Calculated properties

Sc6O [P-31m, trigonal] was studied in r2SCAN, where its formation energy relative to the convex hull equals 17 meV atom⁻¹, its cohesive energy (E_coh) equals 4.76 eV per atom, its DOS(E_F) equals 0.78 per eV per atom, its Sommerfeld constant without mass enhancement equals 12.95 mJ/(mol K²) and its mass per unit volume equals 3.24 g/cc.
Sc5AgGa4 [P4/mmm] was studied in r2SCAN, where its formation energy relative to the convex hull equals 48 meV atom⁻¹, its cohesive energy (E_coh) equals 4.00 eV per atom, its DOS(E_F) equals 0.61 per eV per atom, its Sommerfeld constant without mass enhancement equals 14.3 mJ/(mol K²) and its mass per unit volume equals 5.37 g/cc.
Within PBEsol+DMFT, Sr2Co3Ag4 [Fmmm, orthorhombic] (remark: not the ground state) is found to have a γ of 219.24 mJ/(mol K²).
IrPt3Ni3 [R-3, rhombohedral] was studied in PBEsol+DMFT, where its γ equals 39.851 mJ/(mol K²).
CaZn11 [I41/amd] was studied in r2SCAN, where its formation energy relative to the convex hull equals 3 meV atom⁻¹, its cohesive energy (E_coh) equals 1.72 eV per atom, its DOS(E_F) equals 0.17 per eV per atom, its Sommerfeld constant without mass enhancement equals 4.8 mJ/(mol K²) and its mass per unit volume equals 6.78 g/cc.
half-Heusler HoNiBi was studied in r2SCAN, where its vibrational contribution to the entropy at 50 K equals 15.0 J/(mol K), its vibrational contribution to the entropy at 100 K equals 46.5 J/(mol K), its vibrational contribution to the entropy at 200 K equals 91.2 J/(mol K), its vibrational contribution to the entropy at 298 K equals 119.7 J/(mol K), its vibrational contribution to the entropy at 600 K equals 171.0 J/(mol K) and its vibrational contribution to the entropy at 1000 K equals 209.1 J/(mol K).
amorphous Hf70Ta16Si14 oxide was studied in r²SCAN+rVV10 (remark: a learned potential made the glass), where its phonon entropy S_ph (T = 300 K) equals 2.30 k_B per atom and its zero point energy E_ZP equals 73.8 meV atom⁻¹.
Within r2SCAN, BaAlGeH [P3m1, trigonal] is found to have a C_V at 50 K of 26.4 J/(mol K), a C_V at 100 K of 48.4 J/(mol K), a C_V at 200 K of 66.4 J/(mol K), a C_V at 298 K of 75.2 J/(mol K), a C_V at 600 K of 89.2 J/(mol K) and a C_V at 1000 K of 95.2 J/(mol K).
Within r2SCAN, Nb2Ru5SiB2 [P4/mbm, tetragonal] is found to have a formation energy relative to the convex hull of 0.0 meV atom⁻¹, a cohesive energy (E_coh) of 6.79 eV per atom, a DOS(E_F) of 0.33 per eV per atom, a Sommerfeld constant without mass enhancement of 7.7 mJ/(mol K²) and a mass per unit volume of 9.85 g/cc.
Within PBEsol+DMFT, VCr2CoRh4 [I4/mmm] (at 6 GPa) is found to have a γ of 57.648 mJ/(mol K²).
Li2NiO3 [C2/m] was studied in r²SCAN+U, where its C_V at 50 K equals 3.6 J/(mol K), its C_V at 100 K equals 22.8 J/(mol K), its C_V at 200 K equals 73.8 J/(mol K), its C_V at 298 K equals 105.0 J/(mol K), its C_V at 600 K equals 136.2 J/(mol K) and its C_V at 1000 K equals 144.6 J/(mol K).
1T-PdSe2 (+0.75% shear strain between [0001] and [1-100]) was studied in PBEsol+DMFT, where its γ equals 3.123 mJ/(mol K²).
Mn3O4 [I41/amd] was studied in r²SCAN+U, where its C_V at 50 K equals 15.4 J/(mol K), its C_V at 100 K equals 50.4 J/(mol K), its C_V at 200 K equals 105.7 J/(mol K), its C_V at 298 K equals 134.4 J/(mol K), its C_V at 600 K equals 162.4 J/(mol K) and its C_V at 1000 K equals 170.1 J/(mol K). In experiments on it, the heat capacity is 139.66 J/(mol K) (hausmannite, 298 K).
Within r2SCAN, rocksalt SnS [Fm-3m, cubic] is found to have a formation energy relative to the convex hull of 96 meV atom⁻¹, a cohesive energy (E_coh) of 3.50 eV per atom, a DOS(E_F) of 0.013 per eV per atom, a Sommerfeld constant without mass enhancement of 0.06 mJ/(mol K²), a mass per unit volume of 5.10 g/cc and a heat of formation with spin-orbit effects included of -0.380 eV per atom. Experimentally, SnS (Pnma) has a cohesive energy of 682 kJ/mol, or 3.53 eV per atom (heats of formation) and a formation enthalpy of -100 kJ/mol (298 K). Experimentally, SnS (orthorhombic, Pnma) has a density of 5.2 g/cm³.
alpha-Hf2O(PO4)2 was studied in r2SCAN, where its C_V at 50 K equals 34 J/(mol K), its C_V at 100 K equals 90 J/(mol K), its C_V at 200 K equals 166 J/(mol K), its C_V at 298 K equals 213 J/(mol K), its C_V at 600 K equals 281 J/(mol K) and its C_V at 1000 K equals 307 J/(mol K).
Within r2SCAN, Dy4MgRh [F-43m] is found to have a formation energy relative to the convex hull of 0.0 meV atom⁻¹, a DOS(E_F) of 0.88 per eV per atom, a Sommerfeld constant without mass enhancement of 12.36 mJ/(mol K²) and a mass per unit volume of 8.10 g/cc.
Within r2SCAN, VNi [Pmma, orthorhombic] is found to have a formation energy relative to the convex hull of 9 meV atom⁻¹, a cohesive energy (E_coh) of 4.86 eV per atom, a DOS(E_F) of 0.58 per eV per atom, a Sommerfeld constant without mass enhancement of 2.76 mJ/(mol K²) and a mass per unit volume of 7.73 g/cc.
TiOsPb [Cmcm] (on the lattice of TiFePb) was studied in PBEsol+DMFT, where its γ equals 4.767 mJ/(mol K²).
BaSrRuO4 [I4mm, tetragonal] was studied in r2SCAN, where its formation energy relative to the convex hull equals 19 meV atom⁻¹, its cohesive energy (E_coh) equals 5.38 eV per atom, its DOS(E_F) equals 0.25 per eV per atom, its Sommerfeld constant without mass enhancement equals 4.13 mJ/(mol K²) and its mass per unit volume equals 6.37 g/cc.
Within r²SCAN, harmonic, at constant volume, CaNiIn2 [Cmcm] (element: In) is found to have a r2SCAN harmonic phonon heat capacity at 298 K of 96.4 J/(mol K).
SmAg2Ge2 [I4/mmm, tetragonal] was studied in r²SCAN, harmonic, where its upper edge divided by lower edge of the lowest-frequency gap in the r2SCAN phonon spectrum (set to 1 without a gap) equals 1.15, its zero-point energy E_ZP from r2SCAN phonons equals 22.8 meV atom⁻¹ and its harmonic vibrational entropy at 298 K from r2SCAN equals 207.0 J/(mol K).
Within r2SCAN, CaCu2In [Pnma, orthorhombic] is found to have a formation energy relative to the convex hull of 96 meV atom⁻¹, a cohesive energy (E_coh) of 3.28 eV per atom, a DOS(E_F) of 0.30 per eV per atom, a Sommerfeld constant without mass enhancement of 2.84 mJ/(mol K²) and a mass per unit volume of 5.78 g/cc.
SrEuW4O12 [Pmm2] was studied in r²SCAN+U, where its formation energy relative to the convex hull equals 72 meV atom⁻¹, its DOS(E_F) equals 0.10 per eV per atom, its Sommerfeld constant without mass enhancement equals 4.1 mJ/(mol K²), its mass per unit volume equals 8.16 g/cc and its Fermi-level DOS including spin-orbit effects equals 0.13 per eV per atom.
Within r2SCAN, alpha-CaSiO3 [C2/c, monoclinic] is found to have a C_V at 50 K of 12.5 J/(mol K), a C_V at 100 K of 36.5 J/(mol K), a C_V at 200 K of 68.0 J/(mol K), a C_V at 298 K of 85.5 J/(mol K), a C_V at 600 K of 110.0 J/(mol K) and a C_V at 1000 K of 118.5 J/(mol K). As measured, CaSiO3 (phase not stated) has a heat capacity of 86.448 J/(mol K) (298 K).